Computed values

Calculations on strontium zirconium titanium oxide (SrZrTi2O7) (C2, No. 5) with optB86b-vdW (remark: doubtful) yield a reciprocal of the direction-averaged inverse hole effective mass of 3.359 m_0.
Calculations on PbAg2GeO4 (I222, No. 23) with r2SCAN yield a reciprocal of the direction-averaged inverse hole effective mass of 0.920 m_0 and a median optical transition energy of 5.515 eV.
Calculations on ordered K0.5Rb0.5AgO2 (Amm2, No. 38) with AM05 (remark: doubtful) yield a reciprocal of the direction-averaged inverse hole effective mass of 2.563 m_0.
Calculations on ordered KNaS0.5Se0.5 (P4mm, No. 99) with PBEsol (remark: doubtful) yield a reciprocal of the direction-averaged inverse hole effective mass of 1.366 m_0.